First-principles data

With DFT-HSE06, we obtain for Sn2Ta in I4/mcm, #140 a bulk modulus of 114 GPa. With r2SCAN's bands fitted to HSE06's (with spin-orbit coupling), we obtain for AsAuTe in C2/c, #15 (temperature: 300, bands: hse06, carriers: holes, doping: 19) a band gap of the bands used, in HSE06 with spin-orbit coupling of 0.58 eV. With r2SCAN+rVV10, we obtain for BaMnSe4Sr2 in Cmcm, #63 a shear modulus of 21.0 GPa, a Young's modulus of 54.2 GPa, a Poisson ratio of 0.29, a density of 4.73 g/cm³, a hydrostatic bulk modulus of 42.8 GPa and a universal anisotropy index of 0.83. Calculations on M'-ErO4Ta with r2SCAN shifted to the HSE06 gap yield a refractive index at long wavelengths of 2.04, an electronic permittivity of 4.16, a refractive index at 589 nm of 2.07, a birefringence at long wavelengths of 0.108, a birefringence at 589 nm of 0.117 and a Abbe number of 44. Calculations on BaGeO3 in R-3, #148 with DFT-HSE06 yield a computed smallest direct gap of 5.382 eV. Calculations on Hf2ZrIr in Cmcm with DFT-r2SCAN yield a volume of 20.8 Å³ per atom. Calculations on CoNiZnSn in F-43m with DFT-r2SCAN yield a states at the Fermi level per eV per atom of its element (Co 3d) of 0.38, a states at the Fermi level per eV per atom of its element (Ni 3d) of 0.21, a states at the Fermi level per eV per atom of its element (Zn 3d) of 0.009, a states at the Fermi level per eV per atom of its element (Sn 5s) of 0.030 and a states at the Fermi level per eV per atom of its element (Sn 5p) of 0.22. With r2SCAN0, we obtain for zircon-type ErO4P (remark: 4f levels left out) a computed band gap of 9.39 eV. Calculations on Na4S5Si2 in P-1, #2 with DFT-r2SCAN yield an electron mass (at 28° from the normal to the ac plane) of 0.51 m_e, an electron mass (at 20° from [1−1−1]) of 0.81 m_e and an electron mass (at 24° from a) of 1.4 m_e. With DFT-r2SCAN, we obtain for B2Co13La3 in P6/mmm, #191 a nearest neighbours (Co–B) of 2.06 Å, a nearest neighbours (Co–Co) of 2.40 Å and a nearest neighbours (La–Co) of 2.95 Å. With DFT-r2SCAN, we obtain for CoGa2Sc in Pnma, #62 a quadrupole coupling size (Co) of 25.1 MHz, a highest NQR line (Co) of 5.37 MHz, a field gradient Vzz (Ga) of 7.97 ×10²¹ V/m², a field gradient's asymmetry (Ga) of 0.65, a quadrupole coupling size (Ga) of 33.0 MHz and a highest NQR line (Ga) of 17.6 MHz. Calculations on a neutral Al vacancy in GaAl3N4 in P-43m (Al-rich) with DFT-r2SCAN yield a unrelaxed formation energy of 10.16 eV and a change of net moment of 3 μB. Calculations on F5Pd2Rb in Imma, #74 with DFT-r2SCAN yield a Neel temperature of 46 K, a mean field temperature of 94 K, a Curie Weiss temperature of -55 K, a magnon bandwidth of 32 meV, a fastest magnon speed of 13 km/s and a slowest magnon speed of 0.93 km/s. With DFT-r2SCAN, we obtain for MgSnYb in P-62m, #189 a shear modulus of 37.4 GPa, a Young's modulus of 89.4 GPa, a Poisson ratio of 0.19, a density of 6.77 g/cm³, a hydrostatic bulk modulus of 48.6 GPa and a universal anisotropy index of 0.12. Calculations on a zinc interstitial in O4WZn in P2/c, #13 with DD-RSH-CAM (remark: further charges may be stable) yield a transition level above valence band (+2/+1) of 4.23 eV and a transition level below conduction band (+2/+1) of 1.25 eV. With DFT-r2SCAN, we obtain for Al12Cu7Sr2 in P-3, #147 a volume of 16.8 Å³ per atom. Calculations on Cd7Se13Si3 in R3, #146 with r2SCAN+rVV10 yield a density of 4.93 g/cm³ and a cohesive energy of 3.08 eV/atom. With r2SCAN+U, we obtain for F8NpRbTl2 in I-4m2, #119 a field gradient Vzz (Rb) of -2.93 ×10²¹ V/m², a field gradient's asymmetry (Rb) of 0.08, a quadrupole coupling size (Rb) of 9.47 MHz, a highest NQR line (Rb) of 4.74 MHz, a field gradient Vzz (F) of 6.72 ×10²¹ V/m² and a field gradient's asymmetry (F) of 0.26. With DFT-r2SCAN, we obtain for Cu3NbSe3Te in R3m, #160 a static dielectric constant of 7.7. With r2SCAN+rVV10, we obtain for Se4Sn3 in R-3m, #166 a computed band gap with spin-orbit coupling of 0.00 eV. Calculations on Co2InTi2 in Immm, #71 with DFT-r2SCAN yield a volume of 15.1 Å³ per atom. With r2SCAN+rVV10, we obtain for CrSe3Sn in R-3, #148 a field gradient Vzz (Cr) of -0.53 ×10²¹ V/m², a field gradient's asymmetry (Cr) of 0.00, a quadrupole coupling size (Cr) of 1.92 MHz, a highest NQR line (Cr) of 0.961 MHz, a field gradient Vzz (Sn) of -10.4 ×10²¹ V/m² and a field gradient's asymmetry (Sn) of 0.00. Calculations on the β-Al1.25In0.25Ga0.5O3–β-Ga1.75In0.25O3 heterointerface, (−201) orientation, at the in-plane lattice constant of β-Ga2O3 with a dielectric-dependent hybrid with spin–orbit coupling yield an electron barrier from the first layer into the second of -0.794 eV, a computed first layer's gap of 5.958 eV and a computed second layer's gap of 4.871 eV. Calculations on CuGeZr in P6_3/mmc, #194 with PET-OMat-S (machine-learned potential) yield a volume of 16.7 Å³ per atom.